Crystal & Symmetry & Functional & Remark & Result \\
\hline
cubic CrN & - & RPBE & not the ground state & total magnetic moment per formula unit 2.40 μB \\
PdCu2Sb2 & P63/mmc & PBEsol & - & net moment per formula unit 0.00 μB \\